Zn4Mg3 [P63/m]; r2SCAN meta-GGA; plasma frequency: 5.86 eV; rms Fermi velocity: 9.13 ×10⁵ m/s; resistivity times mean free path: 13.7 ×10⁻¹⁶ Ω m²; lowest plasma frequency: 5.78 eV; highest plasma frequency: 6.03 eV; resistivity times mean free path along best axis: 12.7 ×10⁻¹⁶ Ω m²
Al6RuNi5 [Cmmm]; r2SCAN meta-GGA; plasma frequency: 4.96 eV; rms Fermi velocity: 5.05 ×10⁵ m/s; resistivity times mean free path: 10.9 ×10⁻¹⁶ Ω m²; lowest plasma frequency: 4.60 eV; highest plasma frequency: 5.38 eV; resistivity times mean free path along best axis: 9.60 ×10⁻¹⁶ Ω m²
SbAs3 [Pmm2]; r2SCAN meta-GGA; plasma frequency: 2.23 eV; rms Fermi velocity: 7.22 ×10⁵ m/s; resistivity times mean free path: 78.4 ×10⁻¹⁶ Ω m²; lowest plasma frequency: 1.46 eV; highest plasma frequency: 3.16 eV; resistivity times mean free path along best axis: 44.0 ×10⁻¹⁶ Ω m²
La3Mg3Pt2In [P-62m]; r2SCAN meta-GGA; plasma frequency: 3.12 eV; rms Fermi velocity: 4.09 ×10⁵ m/s; resistivity times mean free path: 21.8 ×10⁻¹⁶ Ω m²; lowest plasma frequency: 2.21 eV; highest plasma frequency: 4.41 eV; resistivity times mean free path along best axis: 11.6 ×10⁻¹⁶ Ω m²
Ca10Sn6F [I-42m]; r2SCAN meta-GGA; plasma frequency: 1.11 eV; rms Fermi velocity: 1.33 ×10⁵ m/s; resistivity times mean free path: 60.0 ×10⁻¹⁶ Ω m²; lowest plasma frequency: 0.98 eV; highest plasma frequency: 1.33 eV; resistivity times mean free path along best axis: 44.3 ×10⁻¹⁶ Ω m²
Rh3Co13 [P-6m2]; r2SCAN meta-GGA; plasma frequency: 5.28 eV; rms Fermi velocity: 4.25 ×10⁵ m/s; resistivity times mean free path: 10.4 ×10⁻¹⁶ Ω m²; lowest plasma frequency: 5.19 eV; highest plasma frequency: 5.33 eV; resistivity times mean free path along best axis: 10.1 ×10⁻¹⁶ Ω m²
Ti2AgSn [P4/mmm]; r2SCAN meta-GGA; plasma frequency: 3.02 eV; rms Fermi velocity: 4.70 ×10⁵ m/s; resistivity times mean free path: 26.9 ×10⁻¹⁶ Ω m²; lowest plasma frequency: 1.29 eV; highest plasma frequency: 3.58 eV; resistivity times mean free path along best axis: 20.0 ×10⁻¹⁶ Ω m²
GaPd9Zr2 [P4/mmm]; r2SCAN meta-GGA; plasma frequency: 2.96 eV; rms Fermi velocity: 5.20 ×10⁵ m/s; resistivity times mean free path: 31.2 ×10⁻¹⁶ Ω m²; lowest plasma frequency: 2.72 eV; highest plasma frequency: 3.07 eV; resistivity times mean free path along best axis: 28.4 ×10⁻¹⁶ Ω m²
Bi2Zr2Hf3 [C2/m]; r2SCAN meta-GGA; plasma frequency: 2.50 eV; rms Fermi velocity: 2.90 ×10⁵ m/s; resistivity times mean free path: 24.2 ×10⁻¹⁶ Ω m²; lowest plasma frequency: 2.14 eV; highest plasma frequency: 2.83 eV; resistivity times mean free path along best axis: 19.8 ×10⁻¹⁶ Ω m²
Zn8Co [I4/mmm]; r2SCAN meta-GGA; plasma frequency: 5.35 eV; rms Fermi velocity: 7.88 ×10⁵ m/s; resistivity times mean free path: 15.0 ×10⁻¹⁶ Ω m²; lowest plasma frequency: 4.77 eV; highest plasma frequency: 6.37 eV; resistivity times mean free path along best axis: 11.4 ×10⁻¹⁶ Ω m²
CuYC [C2/m]; r2SCAN meta-GGA; plasma frequency: 3.80 eV; rms Fermi velocity: 4.62 ×10⁵ m/s; resistivity times mean free path: 16.9 ×10⁻¹⁶ Ω m²; lowest plasma frequency: 3.19 eV; highest plasma frequency: 4.28 eV; resistivity times mean free path along best axis: 12.8 ×10⁻¹⁶ Ω m²
Sn3Zn6Y2 [P-62m]; r2SCAN meta-GGA; plasma frequency: 2.57 eV; rms Fermi velocity: 5.16 ×10⁵ m/s; resistivity times mean free path: 39.3 ×10⁻¹⁶ Ω m²; lowest plasma frequency: 2.47 eV; highest plasma frequency: 2.77 eV; resistivity times mean free path along best axis: 33.6 ×10⁻¹⁶ Ω m²
RhLa2S [Cmcm]; r2SCAN+rVV10; plasma frequency: 3.53 eV; rms Fermi velocity: 4.55 ×10⁵ m/s; resistivity times mean free path: 19.5 ×10⁻¹⁶ Ω m²; lowest plasma frequency: 1.21 eV; highest plasma frequency: 4.35 eV; resistivity times mean free path along best axis: 13.4 ×10⁻¹⁶ Ω m²
GaPtBa2 [R3m]; r2SCAN+rVV10; plasma frequency: 2.55 eV; rms Fermi velocity: 3.41 ×10⁵ m/s; resistivity times mean free path: 32.3 ×10⁻¹⁶ Ω m²; lowest plasma frequency: 1.57 eV; highest plasma frequency: 2.92 eV; resistivity times mean free path along best axis: 25.5 ×10⁻¹⁶ Ω m²
Ag6Zn6Sn [Immm]; r2SCAN meta-GGA; plasma frequency: 4.81 eV; rms Fermi velocity: 7.60 ×10⁵ m/s; resistivity times mean free path: 17.0 ×10⁻¹⁶ Ω m²; lowest plasma frequency: 4.49 eV; highest plasma frequency: 5.01 eV; resistivity times mean free path along best axis: 15.6 ×10⁻¹⁶ Ω m²
IrY2Si [P21/m]; r2SCAN meta-GGA; plasma frequency: 3.03 eV; rms Fermi velocity: 3.59 ×10⁵ m/s; resistivity times mean free path: 20.3 ×10⁻¹⁶ Ω m²; lowest plasma frequency: 2.44 eV; highest plasma frequency: 3.75 eV; resistivity times mean free path along best axis: 13.7 ×10⁻¹⁶ Ω m²
perovskite-type Rh3LaB; r2SCAN meta-GGA; plasma frequency: 3.84 eV; rms Fermi velocity: 3.85 ×10⁵ m/s; resistivity times mean free path: 15.8 ×10⁻¹⁶ Ω m²; spin polarisation of current: -24 %
NbCr4Al [F-43m]; r2SCAN meta-GGA; plasma frequency: 3.87 eV; rms Fermi velocity: 4.17 ×10⁵ m/s; resistivity times mean free path: 15.0 ×10⁻¹⁶ Ω m²
Sc3BiN2 [P63/mmc]; r2SCAN meta-GGA; plasma frequency: 4.81 eV; rms Fermi velocity: 5.94 ×10⁵ m/s; resistivity times mean free path: 14.1 ×10⁻¹⁶ Ω m²; lowest plasma frequency: 2.65 eV; highest plasma frequency: 5.58 eV; resistivity times mean free path along best axis: 11.0 ×10⁻¹⁶ Ω m²
SrY4Au5 [P4/mmm]; r2SCAN meta-GGA; plasma frequency: 4.40 eV; rms Fermi velocity: 5.66 ×10⁵ m/s; resistivity times mean free path: 15.2 ×10⁻¹⁶ Ω m²; lowest plasma frequency: 2.92 eV; highest plasma frequency: 4.98 eV; resistivity times mean free path along best axis: 12.2 ×10⁻¹⁶ Ω m²
Pd3In [Pmmn]; r2SCAN meta-GGA; plasma frequency: 5.42 eV; rms Fermi velocity: 7.23 ×10⁵ m/s; resistivity times mean free path: 12.6 ×10⁻¹⁶ Ω m²; lowest plasma frequency: 5.31 eV; highest plasma frequency: 5.52 eV; resistivity times mean free path along best axis: 12.2 ×10⁻¹⁶ Ω m²
LaGe2 [Cmmm]; r2SCAN meta-GGA; plasma frequency: 5.16 eV; rms Fermi velocity: 6.73 ×10⁵ m/s; resistivity times mean free path: 13.7 ×10⁻¹⁶ Ω m²; lowest plasma frequency: 3.68 eV; highest plasma frequency: 6.82 eV; resistivity times mean free path along best axis: 8.76 ×10⁻¹⁶ Ω m²
ZrCr2Li3S6 [C2/m]; r2SCAN meta-GGA; plasma frequency: 1.10 eV; rms Fermi velocity: 1.35 ×10⁵ m/s; resistivity times mean free path: 58.8 ×10⁻¹⁶ Ω m²; lowest plasma frequency: 0.77 eV; highest plasma frequency: 1.26 eV; resistivity times mean free path along best axis: 45.4 ×10⁻¹⁶ Ω m²
Sr3Ni4Cu2P6 [Immm]; r2SCAN meta-GGA; plasma frequency: 3.76 eV; rms Fermi velocity: 4.26 ×10⁵ m/s; resistivity times mean free path: 15.7 ×10⁻¹⁶ Ω m²; lowest plasma frequency: 2.90 eV; highest plasma frequency: 4.72 eV; resistivity times mean free path along best axis: 10.2 ×10⁻¹⁶ Ω m²